Calculated properties

r2SCAN+U run on MoLiNa2Cl6 (R3) finished: formation enthalpy = -1.75 eV atom⁻¹